Formula & Symmetry & Method & Remark & Result \\
\hline
TaOF$_2$ & P4/mmm, tetragonal & LDA & - & unit cell volume (4 atoms) 61.51 Å³; volume per atom 15.38 Å³ \\
MnZnSi & P4/nmm, tetragonal & r²SCAN & not the ground state & conventional cell volume (6 atoms) 82.61 Å³ \\
MgHf$_2$N$_3$I & P4/mmm, tetragonal & PW91 & - & unit cell volume (7 atoms) 107.1 Å³; volume per atom 15.30 Å³ \\
Nb & Im$\bar{3}$m, cubic & r²SCAN & - & cell volume V 36.03 Å³; number of atoms in the cell 2; volume per atom 18.02 Å³ \\
Tm2CdO2Cl4 & P-4m2 & r2SCAN+D4 & - & cell volume 188.0 Å³; number of formula units Z 1; volume per atom 20.89 Å³ \\
In$_2$CS & R3m, rhombohedral & r²SCAN & - & cell volume V (hexagonal axes, Z = 3) 251.4 Å³ \\
SnSe$_3$ & P2$_1$/m, monoclinic & rev-vdW-DF2 & - & unit-cell volume (Z = 2) 221.3 Å³; volume per atom 27.66 Å³ \\
CsLaTl$_2$I$_6$ & R3, rhombohedral & HSE & - & unit cell volume (hexagonal axes, 30 atoms) 1613 Å³ \\
NbW$_2$ & I4/mmm, tetragonal & GGA-PBEsol & - & cell volume 97.21 Å³; number of formula units Z 2 \\
LaIn$_2$BiTeS$_3$ & Pm, monoclinic & r²SCAN & - & conventional cell volume (8 atoms) 242.6 Å³ \\
FeCoPd2B4 & Pm & LDA & - & volume of the unit cell (Z = 1) 69.32 Å³ \\
Zn$_2$SeTe & R3m, rhombohedral & PET-MAD-S 1.6 (machine-learned potential) & - & unit cell volume (hexagonal axes, 48 atoms) 1228 Å³ \\
BaCd$_2$As$_2$ & I4/mmm, tetragonal & HSE & - & unit cell volume 266.1 Å³; number of atoms in the cell 10; volume per atom 26.61 Å³ \\
MgInSiN$_3$ & P4$_2$nm, tetragonal & r²SCAN & - & cell volume V (24 atoms) 302.9 Å³ \\
TiNi2Al3 & P4/mmm & HISS & - & volume of the unit cell (6 atoms) 78.14 Å³ \\
RbNaSeO4 & P-3m1 & GGA-PBEsol & - & volume of the unit cell 227.4 Å³; number of atoms in the cell 14 \\